Crystal, Symmetry, Theory, Remark, Result
LiMoCrAl5, P4/mmm, r2SCAN, -, magnetic moment 0.00 μB per formula unit
BPO4, P61, r2SCAN, -, total spin moment 0.00 μB per formula unit
Nb2Co5Ni, Cmmm, PBEsol, another spin order may be lower, magnetic moment 3.27 μB per formula unit
BaAuSn, Pnma, PBE, -, net moment 0.00 μB/formula unit
ScFeB2O6, R-3, PBEsol+SOC, not the ground state, total magnetic moment 5.00 μB per formula unit
RuRh4Pd, P4/mmm, r2SCAN, -, total magnetic moment per formula unit 0.77 μB
AcIr2B2, I4/mmm, r2SCAN, -, total spin moment 0.00 μB/formula unit
UPt3, P63/mmc, LDA, -, magnetic moment 1.00 μB/formula unit
YReNSeF2, Immm, r2SCAN+rVV10, -, net magnetic moment 0.00 μB per formula unit
YbP2N4, Cc, r2SCAN, -, total magnetic moment 0.00 μB per formula unit
Rb2LiFeH6, P-3m1, r2SCAN, -, magnetic moment per formula unit 0.00 μB
KIn2PTe2, P-4m2, r2SCAN+rVV10, -, magnetic moment 0.00 μB per formula unit
Na2Ca8O9, R-3m, r2SCAN, -, magnetic moment 0.00 μB/formula unit
Fe3PtNi2, Pmma, PBEsol, another spin order may be lower, magnetic moment per formula unit 9.58 μB
ScRu3B, Pm-3m, r2SCAN, -, total magnetic moment 0.00 μB/formula unit
AgFeMnO4, Imma, PBE, not the ground state, magnetic moment 7.11 μB per formula unit
In4Ge4Si4AsP3, Cm, r2SCAN+rVV10, -, magnetic moment 0.00 μB per formula unit
Na5Mn24O48, P4/m, r2SCAN, -, total magnetic moment per formula unit 0.00 μB
MnMg2In, Fm-3m, LDA, another spin order may be lower, net moment per formula unit 3.90 μB
Li2FeAlO4, I-42m, r2SCAN, -, magnetic moment 0.00 μB per formula unit
Sm2Mn3Sb4S12, C2/m, PBE, in its own antiferromagnetic order; 4f moments left out, total magnetic moment 0.00 μB per formula unit
FeAl, P4/mmm, r2SCAN, -, total magnetic moment 0.00 μB per formula unit
Th5FePd14, C2/m, r2SCAN, the magnetic order is undecided, magnetic moment 1.33 μB per formula unit
Mg4Ni9Ge6, P6/mmm, r2SCAN, -, total spin moment per formula unit 0.00 μB